Simulation summary

r2SCAN+rVV10 predicts that C6H7ClN2O2 (P-1) has a bulk over shear modulus of 3.29, a longitudinal sound speed of 4.13 km/s, a transverse sound speed of 1.92 km/s, a mean sound speed of 2.16 km/s, a Debye temperature of 297 K and a minimum lattice thermal conductivity of 0.94 W/(m K).

DD-RSH-CAM gives H at an interstitial site in PtP2S6 (C2) a transition level above valence band (+1/0) of 1.40 eV, a transition level below conduction band (+1/0) of 0.69 eV, a transition level above valence band (0/-1) of 1.70 eV and a transition level below conduction band (0/-1) of 0.39 eV.

r²SCAN gives TlC3H2S (P-1) a static permittivity of 14.

r²SCAN gives ScAg3Zn2 (P63/mmc) a shear modulus of 29.7 GPa, a Young's modulus of 80.6 GPa, a Poisson ratio of 0.36, a density of 8.05 g/cm³, a hydrostatic bulk modulus of 91.5 GPa and a universal anisotropy index of 0.23.

r²SCAN gives the (1 0 0) surface plane of RhEuSi3 (I4mm) (RhEuSi3-terminated, with RhEuSi3 beneath) a moment within spheres of topmost atoms (Eu) of 6.79 μB.

HSE06 gives Ni9Ca2O13 (C2/m) a theoretical gap of one spin of 3.50 eV.

r2SCAN+rVV10 predicts that SmLaNI2Br (C2/m) (remark: 4f levels left out) has an energy above hull of 17 meV/atom, a density of 5.74 g/cm³ and a formation energy with spin-orbit coupling of -1.906 eV/atom.

r2SCAN+rVV10 predicts that C8H8ClNO (Cc) has a field gradient Vzz (O) of -14.7 ×10²¹ V/m², a field gradient's asymmetry (O) of 0.30, a quadrupole coupling size (O) of 9.09 MHz, a highest NQR line (O) of 2.68 MHz, a field gradient Vzz (N) of -6.38 ×10²¹ V/m² and a field gradient's asymmetry (N) of 0.53.

PBEsol+SOC predicts that Rh5Cu (P4/mmm) has a density of states within about 0.2 eV of the Fermi level of 1.339 states/eV per atom.

r2SCAN+U shifted to the HSE06 gap predicts that Sn3Mn3Te2O16 (Cm) has a theoretical onset above band gap of 0.04 eV, an onset of direct absorption at 10 per μm of 3.75 eV, a direct absorption at 589 nm of 2.0 per μm and an efficiency of an ideal solar cell 0.5 μm thick by direct absorption of 24.9 %.

r2SCAN+U gives Co2NiLi3O6 (C2/m) a nearest neighbours (Co–O) of 1.91 Å, a nearest neighbours (Ni–O) of 1.91 Å and a nearest neighbours (Li–O) of 1.98 Å.

r2SCAN+rVV10 predicts that orthorhombic Y3Ge5(010) on tetragonal TiAl3(112) has a work of separation of 1.87 J/m², a shortest distance across of 2.61 Å and a contact potential of -0.393 eV.

r²SCAN predicts that the N vacancy neighboring S replacing N in wurtzite AlN (P63mc) (remark: S_N–v_N(+4) may not be converged) has a transition level above valence band (+4/+3) of -0.23 eV.

HSE06 predicts that Ca5CrN5 (Pbcm) has a theoretical least direct gap of 1.76 eV.

r2SCAN+rVV10 with HSE06 band edges gives Li replacing Cd in Cd2HgSeS2 (Cmc21) (at the allowed chemical potentials that minimize its formation energy) (remark: further charges may be stable) a formation energy with Fermi level at valence band top (charge +1) of 0.96 eV and a formation energy with Fermi level at valence band top (charge -1) of 1.07 eV.

SevenNet-l3i5 (machine-learned potential) gives Pb substituting for Ga in V2GaC (P63/mmc) (1 in 8) a substitution energy of 1.5 eV.

r²SCAN predicts that the (110) surface of A15 V3Ir (Pm-3n) (ending in half a plane of V over V and Ir) has a surface energy of 3.4 J/m2.

r²SCAN predicts that InMg2La (F-43m) has an elastic constant (C11) of 64.3 GPa, an elastic constant (C12) of 35.5 GPa and an elastic constant (C44) of 24.1 GPa.

MACE-MPA-0 (machine-learned potential) predicts that CdHg2In3Sb3S3 (Cm) has a lowest optical phonon at the zone centre (negative if imaginary) of 13.22 cm⁻¹.

r2SCAN+rVV10 predicts that PaCaK2S4 (P2/m) has a mean electron mass of 3.90 m_e.

r²SCAN gives the (1 1 0) surface plane of CuZrSiP (P4/nmm) a surface energy of 1.7 J/m2.

r²SCAN predicts that CrSr3N4 (Pmn21) has an energy of formation of -0.9 eV/atom.

r²SCAN predicts that SnZn2K4Si (Amm2) has a nearest neighbours (Zn–Si) of 2.34 Å, a nearest neighbours (Zn–Sn) of 2.59 Å, a nearest neighbours (K–K) of 3.49 Å and a nearest neighbours (K–Si) of 3.59 Å.

r²SCAN predicts that Pd5ScSe (P4/mmm) has an interband ε2 (0.5 eV) of 37, an interband ε2 (0.75 eV) of 17, an interband ε2 (1 eV) of 20, an interband ε2 (1.25 eV) of 38, an interband ε2 (1.5 eV) of 44 and an interband ε2 (2 eV) of 23.

r²SCAN predicts that CoMg2Sc2 (I4/mmm) has a net moment of 0.0 μB/atom.

PBEsol predicts that GaHf2O (P63/mmc) has a lowest optical phonon at the zone centre (negative if imaginary) of 56.68 cm⁻¹.

r²SCAN predicts that NiCo2 (Pnma) has a volume of 11 Å³/atom.

rev-vdW-DF2 predicts that SnHfS4 (P3m1) has a lowest optical phonon at the zone centre (negative if imaginary) of 14.45 cm⁻¹.

r2SCAN+rVV10 with HSE06 band edges predicts that F replacing S in GaCdSbS (R3m) has a transition level above valence band (+1/-1) of 0.49 eV and a transition level below conduction band (+1/-1) of 0.42 eV.

r²SCAN gives Tm2Ge2O7 (P41212) a field gradient Vzz (Ge) of -8.36 ×10²¹ V/m², a field gradient's asymmetry (Ge) of 0.46, a quadrupole coupling size (Ge) of 39.6 MHz and a highest NQR line (Ge) of 6.49 MHz.

HSE06 predicts that GaPSe2S2 (P21/c) has a theoretical band gap of 2.9 eV.

vdW-DF-cx gives MoWSi2C4 (P3m1) a theoretical band gap of 0.0 eV.